Calculated properties

## Sr2CoZrO6 (No. 225)
HSE06 results
calculated E_g (direct): 2.35 eV

## ordered Ta0.2Nb0.8Ru (No. 10), uniaxial strain ε = +1.6% along [001]
vdW-DF-cx results
electronic density of states near the Fermi level (within about 0.2 eV): 0.677 states/eV per atom